| compound | symmetry | case | method | remark | result |
|---|---|---|---|---|---|
| La6Al3Se14 | P3 | - | r²SCAN+rVV10 | - | average Bader volume per La atom 21.5 Å³; average Bader volume per Al atom 5.9 Å³; average Bader volume per Se atom 32.5 Å³ |
| Ba2WAlO6 | Fm-3m | - | SG4 | - | mean density of states in a window of roughly ±0.4 eV centred on EF 0.437 states/eV per atom |
| SrRu2GeN | Cmcm | - | r2SCAN | - | ΔEf -0.49 eV per atom |
| ZrVO4 | C2/m | (110) slab, terminated by O over O and V, from the bulk band edges | r²SCAN+U | - | surface EA 4.22 eV |
| Ga4AlB3Sb8 | Pmm2 | - | PET-OMat-S (machine-learned potential) | - | G_VRH 34.21 GPa; polycrystalline Young's modulus (Hill) 85.90 GPa; Voigt-Reuss-Hill Poisson ratio ν_VRH 0.255; empirically predicted hardness HV 5.166 GPa; longitudinal wave velocity of the polycrystalline aggregate 4.399 km s⁻¹; aggregate shear-wave velocity VS 2.522 km s⁻¹ |
| InAl15C4O16 | Pm | - | r2SCAN | - | density ρ 2.97 g/cm³; E_coh per atom 6.07 eV per atom |
| HfRhPtCu | Pmmm | - | r2SCAN | - | bare plasma frequency ωpl 2.90 eV; r.m.s. Fermi speed 5.83 ×10⁵ m/s; electrical resistivity times electron MFP 38.8 ×10⁻¹⁶ Ω m²; minimum plasma frequency 2.79 eV; highest plasma frequency ωp in any direction 3.03 eV; resistivity scaling figure of merit ρλ for the best axis 38.3 ×10⁻¹⁶ Ω m² |
| Mg3IrAu2 | P4/mmm | (110) slab, film thickness 11.0 Å | r²SCAN+SOC | doubtful: it includes the strain energy of another functional's geometry | surface formation energy 1.31 J/m2 |